Y2W2O9 (P2_1/c, no. 14) / DFT (r2SCAN) / total spin moment 0.00 μB per formula unit
Ti3CrIn2C2 (P3m1, no. 156) / DFT (r2SCAN) / total spin moment 1.93 μB per formula unit
LaZrGe (P4/nmm, no. 129) / DFT (r2SCAN) / total spin moment 0.00 μB per formula unit
Sr4AsCl5 (Immm, no. 71) / r²SCAN+rVV10 / total spin moment 0.00 μB per formula unit